First-principles data

Crystal  Symmetry  Theory  Remark  Magnetic moment per formula unit [μB]
Fe2CoNi  R-3m  LDA  another spin order may be lower  6.75
KGaO2  Ima2  r²SCAN  -  0.00
Rb₂Co[B₆O₇(OH)₆]₂·4H₂O  P-1  r2SCAN+U  -  3.00
As₂BaMnO₂SrZn₂  I4mm  WC  other calculations of this phase find no net moment  4.83
CdF₆H₄N₂Zn₃  Pmn2₁  HSE  -  0.00
H₄N₄TcV  Pmma  r2SCAN+rVV10  -  0.00
PaOsSi₃ (protactinium osmium silicide)  I4mm  r²SCAN  -  0.00
Ni-Co compound NiCo  Pm-3m  HISS  -  2.71
N₂O₃W₂  P2/c  r²SCAN  -  0.00
FeO₃Sb  R3m  revTPSS  -  0.00
CsCuSe₃ (cesium copper selenide)  C2/c  r²SCAN  -  0.00
Zn₄PtO₆ (zinc platinum oxide)  Immm  HSE  -  0.00
Ba₆MgSi₂ (barium magnesium silicide)  Immm  r²SCAN  -  0.00
NaAu2  Fd-3m  r²SCAN  -  0.00
LuBi7Zn16V8O48  P1  HSEsol  -  0.00
Ni2As  Cmc21  r²SCAN  -  0.00
Ti2Mn3Fe  R-3m  r²SCAN  doubtful  5.41
NaMnSb₂ (sodium manganese antimonide)  P4/nmm  LAK  -  0.00
CsClO₄·H₂O  P2₁  r2SCAN+rVV10  -  0.00
Ba-Pd compound BaPd₃  R-3m  r²SCAN  -  0.25
V-Rh-Ir compound V₂RhIr  Amm2  r²SCAN  the magnetic order is undecided  0.00
Rb₂LiGaF₆ (rubidium lithium gallium fluoride)  Fm-3m  GGA-PBE  -  0.00
calcium pyrovanadate  P-1  HSE  -  0.00
caesium hexafluorobismuthate  P3m1  PBE0  -  0.00